compound & symmetry & theory & hole mass (harmonic mean over directions) [m_e] \\
\hline
KNaCu2Te2 & P-3m1 & TASK & 0.266 \\